Formula  Symmetry  Case  Theory  Lowest optical phonon at the zone centre (negative if imaginary) [cm⁻¹]
MnFe2Si  Fm-3m  +0.75% uniaxial strain along [001]  DFT-PBEsol  248.1